{"compound": "Sr6PtSb2", "space_group": "P-62m", "method": "r2SCAN+rVV10", "antimony electric field gradient (EFG) asymmetry parameter": 0.00}
{"compound": "AcOsAl4Si2", "space_group": "No. 123", "method": "r2SCAN", "silicon electric field gradient (EFG) asymmetry parameter": 0.00}
{"compound": "Ca12PdZn6", "space_group": "No. 204", "method": "r2SCAN", "zinc electric field gradient (EFG) asymmetry parameter": 0.79, "Zn quadrupolar coupling constant C_Q (absolute value) [MHz]": 9.23, "highest-frequency Zn NQR line [MHz]": 2.53}
{"compound": "LaMnSi", "space_group": "No. 129", "method": "r2SCAN", "silicon electric field gradient (EFG) asymmetry parameter": 0.00}
{"compound": "CaCo4As12", "space_group": "No. 204", "method": "r2SCAN", "arsenic electric field gradient (EFG) asymmetry parameter": 0.47, "As quadrupolar coupling constant C_Q (absolute value) [MHz]": 92.0, "highest-frequency As NQR line [MHz]": 47.7}
{"compound": "BaRhPtIn2", "space_group": "No. 129", "method": "r2SCAN", "barium electric field gradient (EFG) asymmetry parameter": 0.00, "EFG tensor eigenvalue V_zz for Rh [×10²¹ V/m²]": 5.42, "rhodium electric field gradient (EFG) asymmetry parameter": 0.00}
{"compound": "SrMgAg4Zn2", "space_group": "No. 166", "method": "r2SCAN", "zinc electric field gradient (EFG) asymmetry parameter": 0.00, "Zn quadrupolar coupling constant C_Q (absolute value) [MHz]": 11.4, "highest-frequency Zn NQR line [MHz]": 3.43}
{"compound": "HfZr2NiIr2Al3", "space_group": "No. 38", "method": "r2SCAN", "hafnium electric field gradient (EFG) asymmetry parameter": 0.12, "EFG tensor eigenvalue V_zz for Zr [×10²¹ V/m²]": 6.60, "zirconium electric field gradient (EFG) asymmetry parameter": 0.29}
{"compound": "Mn6RuIr", "space_group": "No. 83", "method": "r2SCAN", "ruthenium electric field gradient (EFG) asymmetry parameter": 0.00}
{"compound": "Sr2MgIrO6", "space_group": "No. 225", "method": "r2SCAN", "oxygen electric field gradient (EFG) asymmetry parameter": 0.05, "O quadrupolar coupling constant C_Q (absolute value) [MHz]": 4.52, "highest-frequency O NQR line [MHz]": 1.36}
{"compound": "KMg4Mn6O15", "space_group": "No. 229", "method": "r2SCAN+U", "manganese electric field gradient (EFG) asymmetry parameter": 0.00, "Mn quadrupolar coupling constant C_Q (absolute value) [MHz]": 14.7, "highest-frequency Mn NQR line [MHz]": 4.40}